First-principles data

Q: What does HSE06+D3 give for C12H8O2S (C2/c) (at 1 GPa)?
A: The longest distance from O to its first shell of neighbours is 1.434 Å and the change in volume is -6.899 %.

Q: What does HSE06 give for dicalcium stannate (Pbam) (+3% isotropic strain within the (010) plane)?
A: The longest distance from O to its first shell of neighbours is 2.517 Å and the strain normal to the (010) plane is -2.799 %.

Q: What does r2SCAN+D3(BJ) give for AgO5Te2 (C2/c) (+0.8% isotropic strain within the (001) plane)?
A: The longest distance from O to its first shell of neighbours is 2.171 Å and the strain normal to the (001) plane is -0.756 %.